Simulation summary

formula	space group	method	mean distance from the Ga site to its 12 nearest neighbours [Å]
Ti5Ga2	C2/m	r²SCAN	2.854